{"compound": "Y2ScGaN", "space_group": "P4/mmm", "method": "r²SCAN", "interband part of Im ε(ω) at a photon energy of 3 eV": 13, "interband part of Im ε(ω) at a photon energy of 5 eV": 6.4}
{"compound": "tetragonal Pd₅GaSb", "space_group": "No. 123", "method": "r²SCAN", "interband part of Im ε(ω) at a photon energy of 3 eV": 10, "interband part of Im ε(ω) at a photon energy of 5 eV": 5.7}